DFT results

Sn$_{2}$Cr (Fddd, No. 70)
functional: r2SCAN
average Bader charge of Cr: 0.43 e
average Bader charge of Sn: -0.21 e

Hf2ZrBi (P4/mmm)
functional: r2SCAN
average Bader charge of Hf: 0.35 e
average Bader charge of Zr: 0.59 e
average Bader charge of Bi: -1.30 e

C$_{18}$H$_{20}$Cd$_{2}$N$_{10}$O$_{12}$ (P$\bar{1}$, No. 2)
functional: r²SCAN+rVV10
average Bader charge of Cd: 1.39 e
average Bader charge of C: 0.93 e
average Bader charge of O: -1.25 e
average Bader charge of N: -1.12 e
average Bader charge of H: 0.33 e

MoYO$_{4}$ (C2/c, No. 15)
functional: r²SCAN+U
average Bader charge of Y: 2.30 e
average Bader charge of Mo: 2.60 e
average Bader charge of O: -1.23 e